Computed values

YGa4 in #74 by r2SCAN -> unscreened free-electron (Drude) plasma energy 4.97 eV, minimum unscreened plasma energy over polarizations 4.30 eV, first (lowest) plasmon energy 14.16 eV, quasi-static Q_LSPR (−ε1/ε2) at 633 nm 0.50, total solar absorptance of an opaque surface 27 %, visible transmittance T_vis at a film thickness of 10 nm 11 %
Ba3Y(BO3)3 in #148 by HSE06 -> calculated band-gap energy 6.47 eV
Rb3Ag2CaCl9 in #164 by r2SCAN+rVV10 -> 4d-projected local density of states at the Fermi level per eV per silver atom 0.80, 3d-projected local density of states at the Fermi level per eV per calcium atom 0.073, 3p-projected local density of states at the Fermi level per eV per chlorine atom 0.30
Rb2NaTiBr6 in #12 by r2SCAN+U+rVV10 -> hole eff. mass (b direction) 2.9 mₑ, hole effective mass mh* at 16° from [100] 3.7 mₑ, hole mass 16° off the ab-plane normal 8.3 mₑ
Mg6Pd2Zn in #164 by r2SCAN -> reflectivity at 450 nm 72 %, reflectivity at 550 nm 74 %, reflectivity at 633 nm 73 %, reflectivity at 650 nm 72 %
gold(III) oxide (Au2O3) in #43, (010)-oriented surface, terminated by O over Au, from the bulk band edges by HSE06 -> valence band maximum below the vacuum level 7.44 eV
Sr2Zr7O16 in R-3, N on O's site, site 6c at 0 0 0.43, in the growth that favours it most by r2SCAN with HSE06 band edges (remark: further charges may be stable) -> energy of formation for net charge +3 with the electron chemical potential at the VBM -3.19 eV, energy of formation for net charge +2 with the electron chemical potential at the VBM -1.71 eV, energy of formation for net charge 0 with the electron chemical potential at the VBM 2.53 eV, energy of formation for net charge -1 with the electron chemical potential at the VBM 4.10 eV
CuAu3 in #139 by r2SCAN -> imaginary part of the interband dielectric function at 3 eV 7.7, imaginary part of the interband dielectric function at 5 eV 4.7
MoReON3H2 in #6 by HSE06 -> calculated band-gap energy 1.02 eV
Sr5O4 in I4/m by r2SCAN shifted to the HSE06 gap -> calculated optical absorption onset relative to Eg 0.90 eV, optical absorption edge at 10 μm⁻¹ (direct transitions only) 1.54 eV, ideal PCE at 0.5 μm absorber thickness (direct transitions only) 7.7 %
trirutile-type Al2TeO6 by r2SCAN -> centroid of the Al-projected phonon DOS 417 1/cm, centroid of the Te-projected phonon DOS 275 1/cm, centroid of the O-projected phonon DOS 529 1/cm
CuZrF6 in I4/mmm by r2SCAN+U -> distance to the convex hull 43 meV per atom, density 3.43 g/cm³
LuOAt in #129 by r2SCAN+rVV10 -> O quadrupolar coupling constant CQ (absolute value) 0.169 MHz, highest nuclear quadrupole resonance frequency of oxygen 0.051 MHz, main component Vzz of the EFG tensor at At -4.19 ×10²¹ V/m², η of the EFG at At 0.00
gallium nitride (GaN), interstitial nickel (Ni_i) diffusion, q=+2, unpaired electrons: 2 by HSE06 (remark: In earlier runs, with structures that HSE06 relaxed itself, its barrier was 1.68 eV, so r2SCAN's may not suit this or the later methods; this method missed its lab check) -> diffusion barrier in the (0 0 1) plane 1.79 eV
Co2RuTa4Se12 in #12 by r2SCAN+rVV10 -> exfoliation energy 22.4 meV/Å², exfoliation energy 72 meV per atom, single-layer electronic density of states at the Fermi energy 0.20 per eV per atom, monolayer work function 5.28 eV, single-layer total magnetization 1.18 μB per formula unit
Ca2Rh3PtSn4 in P-4m2 by r2SCAN -> reflectivity at 450 nm 44 %, reflectivity at 550 nm 52 %, reflectivity at 633 nm 60 %, reflectivity at 650 nm 62 %
WCoP in #62, slab: large by RPBE (remark: −1.20 eV on another face) -> O adsorption energy (RPBE) -0.95 eV
gallium(II) sulfide (0001) deposited on Ca2ZnN2(001) by r2SCAN+rVV10 -> ideal work of separation 0.45 J m-2, d_min (film–substrate) 3.06 Å, interface dipole 1.88 eV
K6Mo2O9 in Fm-3m by r2SCAN -> volume 20.6 Å³/atom
Zr2W3Si4 in Pnma by r2SCAN -> minimum Si–Si interatomic distance 2.47 Å, W–Si nearest-neighbor distance 2.49 Å, Zr–Si nearest-neighbor distance 2.73 Å
K2NdYS4 in P2/m by r2SCAN+rVV10 -> volume 26.5 Å³/atom
Sr3Cu2P4 in #12 by r2SCAN -> number of 3d electrons per copper atom in filled states 9.7, mean energy of the filled copper 3d states measured from the Fermi level -3.54 eV, number of 3p electrons per phosphorus atom in filled states 4.3, mean energy of the filled phosphorus 3p states measured from the Fermi level -3.19 eV
BaZn(BO3)F in #174, oxygen-site vacancy, Δμ at the growth limit of lowest defect ΔHf by r2SCAN with HSE06 band edges (remark: further charges may be stable) -> defect formation energy E^f for a mid-gap Fermi level 1.86 eV
La2ZnAl in P4/mmm by r2SCAN -> La–Zn nearest-neighbor distance 3.26 Å, La–Al nearest-neighbor distance 3.29 Å
CrMnAlB2 in #38 by r2SCAN -> plasma energy ħω_p 2.61 eV, √⟨v_F²⟩ 2.49 ×10⁵ m/s, resistivity–mean free path product (ρλ) 19.9 ×10⁻¹⁶ Ω m², ωp,min 1.10 eV, maximum Drude plasma frequency 4.09 eV, resistivity–mean free path product along the best axis 8.80 ×10⁻¹⁶ Ω m²
ScSiSe3 in #148, hydrogen interstitial by r2SCAN+rVV10 with HSE06 band edges -> E(+/-) - E_VBM 1.26 eV, E_CBM - E(+/-) 0.78 eV
Ti2TaGe6 in #21 by r2SCAN -> ratio of absorption cross-section to particle volume for a small sphere suspended in water at wavelengths of 400 to 700 nm 9.4 μm²/μm³, ratio of absorption cross-section to particle volume for a small sphere suspended in water at wavelengths of 700 to 1350 nm 4.0 μm²/μm³
Ti2AlN in #194, at T = 300 K by r2SCAN -> median MFP of heat-carrying phonons 52 nm, median group velocity of heat-carrying phonons 3.7 km s⁻¹, median relaxation time τ of the heat carriers 14 ps
Mn2TiSi in Fm-3m, double counting: fixed, bands: r2scan, kelvin: 600 by r2SCAN+DMFT at 600 K with a fixed double counting, paramagnetic -> band gap of the paramagnetic state from DMFT 0.0 eV, largest screened local moment along one axis from paramagnetic DMFT 0.67 μ_B, maximum instantaneous local moment along a single axis (DMFT) 1.96 μ_B
Mg3VN2Se2 in #14 by r2SCAN+rVV10 -> density 3.95 g/cm³, energy above the convex hull of competing phases 80 meV per atom, cohesion energy 4.46 eV per atom
MnHfSe4 in P2/m, at 600 K by r2SCAN+rVV10 -> third-order force as a percentage of the second-order force for classical thermal displacements 27, percentage of the inverse lifetime of heat-carrying phonons due to four-phonon collisions 13, tunnelling contribution as a percentage of thermal conductivity 5
Zn3MoN4 in Pmn21 by HISS -> calculated minimum direct band gap 4.282 eV